Zr3Co4Al8 (Fm-3m) | DFT (r2SCAN) (remark: the magnetic order is undecided) | total spin moment: 0.1 μB/formula unit
NaSc3S4 (R-3m) | DFT (r2SCAN) | total spin moment: 0.00 μB/formula unit
HfVS4 (P2/m) | optB88-vdW | total spin moment: 1.01 μB/formula unit
YHf2SbO8 (P1) | DFT (r2SCAN) | total spin moment: 0.00 μB/formula unit